r2SCAN gives Sr2PdZn6 (P-3m1) a ΔE_hull of 82 meV/atom, a cohesive energy per atom of 2.12 eV atom⁻¹, a D(E_F) of 0.42 per eV per atom, an unrenormalised electronic heat capacity coefficient of 8.91 mJ/(mol K²) and a ρ of 6.27 g/cm³.
r²SCAN+rVV10 predicts that CsMo6Te7 (R-3) has a ΔE_hull of 1 meV/atom, a cohesive energy per atom of 4.33 eV atom⁻¹, a D(E_F) of 0.31 per eV per atom, an unrenormalised electronic heat capacity coefficient of 10.4 mJ/(mol K²), a ρ of 6.80 g/cm³ and an E_form (SOC) of -0.449 eV atom⁻¹.
r2SCAN gives Ti2NbN3 (Immm) a ΔE_hull of 67 meV/atom, a cohesive energy per atom of 6.70 eV atom⁻¹, a D(E_F) of 0.42 per eV per atom, an unrenormalised electronic heat capacity coefficient of 5.88 mJ/(mol K²) and a ρ of 6.44 g/cm³.
r2SCAN gives Sr2CaPd (Cmcm) a ΔE_hull of 29 meV/atom, a cohesive energy per atom of 2.80 eV atom⁻¹, a D(E_F) of 0.51 per eV per atom, an unrenormalised electronic heat capacity coefficient of 4.76 mJ/(mol K²) and a ρ of 3.61 g/cm³.
r2SCAN gives Cs3Rb2UO6 (C2/m) a ΔE_hull of 47 meV/atom, a cohesive energy per atom of 4.32 eV atom⁻¹, a D(E_F) of 0.24 per eV per atom, an unrenormalised electronic heat capacity coefficient of 6.8 mJ/(mol K²), a ρ of 5.57 g/cm³ and an E_form (SOC) of -2.197 eV atom⁻¹.
r2SCAN gives Hf6MnGe2 (P-62m) a ΔE_hull of 63 meV/atom, a cohesive energy per atom of 5.91 eV atom⁻¹, a D(E_F) of 0.53 per eV per atom, an unrenormalised electronic heat capacity coefficient of 11.25 mJ/(mol K²), a ρ of 12.13 g/cm³ and an E_form (SOC) of -0.451 eV atom⁻¹.
r2SCAN gives Mg4AuSn3 (P4/mmm) a ΔE_hull of 116 meV/atom, a cohesive energy per atom of 2.71 eV atom⁻¹, a D(E_F) of 0.35 per eV per atom, an unrenormalised electronic heat capacity coefficient of 6.48 mJ/(mol K²), a ρ of 6.14 g/cm³ and an E_form (SOC) of -0.209 eV atom⁻¹.
r2SCAN predicts that CaPdAu2 (P4/mmm) has a ΔE_hull of 43 meV/atom, a cohesive energy per atom of 3.87 eV atom⁻¹, a D(E_F) of 0.23 per eV per atom, an unrenormalised electronic heat capacity coefficient of 2.16 mJ/(mol K²), a ρ of 12.17 g/cm³ and an E_form (SOC) of -0.617 eV atom⁻¹.
r²SCAN+rVV10 predicts that NiVSe3 (Ama2) has a ΔE_hull of 154 meV/atom, a cohesive energy per atom of 4.13 eV atom⁻¹, a D(E_F) of 0.61 per eV per atom, an unrenormalised electronic heat capacity coefficient of 7.20 mJ/(mol K²) and a ρ of 5.49 g/cm³.
r2SCAN gives Ti2CrPt2CuAl2 (P-4m2) a ΔE_hull of 52 meV/atom, a cohesive energy per atom of 5.12 eV atom⁻¹, a D(E_F) of 0.35 per eV per atom, an unrenormalised electronic heat capacity coefficient of 6.56 mJ/(mol K²), a ρ of 9.65 g/cm³ and an E_form (SOC) of -0.703 eV atom⁻¹.
r2SCAN gives HfSnAs2 (P-6m2) a ΔE_hull of 88 meV/atom, a cohesive energy per atom of 4.38 eV atom⁻¹, a D(E_F) of 0.17 per eV per atom, an unrenormalised electronic heat capacity coefficient of 1.56 mJ/(mol K²), a ρ of 8.03 g/cm³ and an E_form (SOC) of -0.540 eV atom⁻¹.
r2SCAN predicts that Hf2PdAg3 (P4mm) has a ΔE_hull of 40 meV/atom, a cohesive energy per atom of 4.48 eV atom⁻¹, a D(E_F) of 0.26 per eV per atom, an unrenormalised electronic heat capacity coefficient of 3.72 mJ/(mol K²), a ρ of 12.12 g/cm³ and an E_form (SOC) of -0.245 eV atom⁻¹.
r2SCAN gives AcRhSbO (P4/nmm) a ΔE_hull of 0.0 meV/atom, a cohesive energy per atom of 5.62 eV atom⁻¹, a D(E_F) of 0.33 per eV per atom, an unrenormalised electronic heat capacity coefficient of 3.16 mJ/(mol K²), a ρ of 9.00 g/cm³ and an E_form (SOC) of -2.029 eV atom⁻¹.
r2SCAN gives Ba4Sr2Ca5 (Pbam) a ΔE_hull of 30 meV/atom, a cohesive energy per atom of 2.00 eV atom⁻¹, a D(E_F) of 0.84 per eV per atom, an unrenormalised electronic heat capacity coefficient of 21.9 mJ/(mol K²) and a ρ of 2.58 g/cm³.
r2SCAN predicts that Ba3SnRuO7 (I4mm) has a ΔE_hull of 24 meV/atom, a cohesive energy per atom of 5.32 eV atom⁻¹, a D(E_F) of 0.20 per eV per atom, an unrenormalised electronic heat capacity coefficient of 5.6 mJ/(mol K²), a ρ of 6.90 g/cm³ and an E_form (SOC) of -2.355 eV atom⁻¹.
r2SCAN predicts that Sc3Ru2Rh (P4/mmm) has a ΔE_hull of 1 meV/atom, a cohesive energy per atom of 5.78 eV atom⁻¹, a D(E_F) of 0.52 per eV per atom, an unrenormalised electronic heat capacity coefficient of 7.38 mJ/(mol K²) and a ρ of 7.45 g/cm³.
r²SCAN+rVV10 predicts that CsNaSb2 (Pnma) has a ΔE_hull of 43 meV/atom, a cohesive energy per atom of 2.36 eV atom⁻¹, a D(E_F) of 0.17 per eV per atom, an unrenormalised electronic heat capacity coefficient of 1.56 mJ/(mol K²), a ρ of 4.39 g/cm³ and an E_form (SOC) of -0.489 eV atom⁻¹.
r2SCAN gives ScMg2Ni (Cmcm) a ΔE_hull of 66 meV/atom, a cohesive energy per atom of 3.20 eV atom⁻¹, a D(E_F) of 0.69 per eV per atom, an unrenormalised electronic heat capacity coefficient of 6.48 mJ/(mol K²) and a ρ of 3.33 g/cm³.
r2SCAN predicts that SrNi4In2 (I4/mcm) has a ΔE_hull of 80 meV/atom, a cohesive energy per atom of 3.79 eV atom⁻¹, a D(E_F) of 0.60 per eV per atom, an unrenormalised electronic heat capacity coefficient of 9.94 mJ/(mol K²) and a ρ of 7.47 g/cm³.
r2SCAN gives ScCuAgGa (F-43m) a ΔE_hull of 116 meV/atom, a cohesive energy per atom of 3.71 eV atom⁻¹, a D(E_F) of 0.34 per eV per atom, an unrenormalised electronic heat capacity coefficient of 3.16 mJ/(mol K²) and a ρ of 7.40 g/cm³.
r2SCAN predicts that Ti2NbFe3 (P4/mmm) has a ΔE_hull of 71 meV/atom, a cohesive energy per atom of 5.08 eV atom⁻¹, a D(E_F) of 0.79 per eV per atom, an unrenormalised electronic heat capacity coefficient of 11.16 mJ/(mol K²) and a ρ of 7.09 g/cm³.
r2SCAN predicts that Ti3MoIr2 (P4/mmm) has a ΔE_hull of 80 meV/atom, a cohesive energy per atom of 6.39 eV atom⁻¹, a D(E_F) of 0.65 per eV per atom, an unrenormalised electronic heat capacity coefficient of 9.12 mJ/(mol K²), a ρ of 11.45 g/cm³ and an E_form (SOC) of -0.726 eV atom⁻¹.
r2SCAN gives Hf8In2C3N3 (P-3m1) a ΔE_hull of 44 meV/atom, a cohesive energy per atom of 7.04 eV atom⁻¹, a D(E_F) of 0.22 per eV per atom, an unrenormalised electronic heat capacity coefficient of 8.3 mJ/(mol K²), a ρ of 12.35 g/cm³ and an E_form (SOC) of -1.238 eV atom⁻¹.
r2SCAN gives Sc3NiAu2 (P4/mmm) a ΔE_hull of 17 meV/atom, a cohesive energy per atom of 4.64 eV atom⁻¹, a D(E_F) of 0.66 per eV per atom, an unrenormalised electronic heat capacity coefficient of 9.30 mJ/(mol K²), a ρ of 8.97 g/cm³ and an E_form (SOC) of -0.737 eV atom⁻¹.
r2SCAN predicts that Mg2Ni2Ge3 (C2/m) has a ΔE_hull of 93 meV/atom, a cohesive energy per atom of 3.70 eV atom⁻¹, a D(E_F) of 0.34 per eV per atom, an unrenormalised electronic heat capacity coefficient of 5.53 mJ/(mol K²) and a ρ of 5.93 g/cm³.
r2SCAN predicts that La2Sn3 (P4/mbm) has a ΔE_hull of 45 meV/atom, a cohesive energy per atom of 4.32 eV atom⁻¹, a D(E_F) of 0.45 per eV per atom, an unrenormalised electronic heat capacity coefficient of 5.35 mJ/(mol K²), a ρ of 6.83 g/cm³ and an E_form (SOC) of -0.795 eV atom⁻¹.
r2SCAN predicts that BaSr3Au (Pm-3m) has a ΔE_hull of 8 meV/atom, a cohesive energy per atom of 2.53 eV atom⁻¹, a D(E_F) of 0.79 per eV per atom, an unrenormalised electronic heat capacity coefficient of 9.30 mJ/(mol K²), a ρ of 4.05 g/cm³ and an E_form (SOC) of -0.360 eV atom⁻¹.
r2SCAN gives Sr2Zn5Si3 (P4mm) a ΔE_hull of 4 meV/atom, a cohesive energy per atom of 2.85 eV atom⁻¹, a D(E_F) of 0.25 per eV per atom, an unrenormalised electronic heat capacity coefficient of 5.9 mJ/(mol K²) and a ρ of 5.10 g/cm³.
r2SCAN predicts that Ag2TiIn (Fm-3m) has a ΔE_hull of 109 meV/atom, a cohesive energy per atom of 3.23 eV atom⁻¹, a D(E_F) of 0.39 per eV per atom, an unrenormalised electronic heat capacity coefficient of 3.68 mJ/(mol K²) and a ρ of 8.68 g/cm³.
r2SCAN gives Sr2AgGa3Sn4 (P-4m2) a ΔE_hull of 71 meV/atom, a cohesive energy per atom of 3.14 eV atom⁻¹, a D(E_F) of 0.28 per eV per atom, an unrenormalised electronic heat capacity coefficient of 6.6 mJ/(mol K²), a ρ of 6.16 g/cm³ and an E_form (SOC) of -0.339 eV atom⁻¹.
r2SCAN predicts that LaRhPdGa2 (P4/nmm) has a ΔE_hull of 0.0 meV/atom, a cohesive energy per atom of 4.73 eV atom⁻¹, a D(E_F) of 0.44 per eV per atom, an unrenormalised electronic heat capacity coefficient of 5.15 mJ/(mol K²) and a ρ of 8.45 g/cm³.
r2SCAN gives Cu3AsS (P21/m) a ΔE_hull of 56 meV/atom, a cohesive energy per atom of 3.59 eV atom⁻¹, a D(E_F) of 0.44 per eV per atom, an unrenormalised electronic heat capacity coefficient of 5.15 mJ/(mol K²) and a ρ of 5.93 g/cm³.